DFT results

r2SCAN gives ZrTiCu2Sn4 (space group P4mm, No. 99) a 4d orbital population per Zr atom (occupied states) of 3.3, a zirconium 4d band centre (filled states only, Fermi level at zero) of -2.07 eV, a 3d orbital population per Ti atom (occupied states) of 3.0, a titanium 3d band centre (filled states only, Fermi level at zero) of -1.46 eV, a 3d orbital population per Cu atom (occupied states) of 9.7 and a copper 3d band centre (filled states only, Fermi level at zero) of -3.32 eV.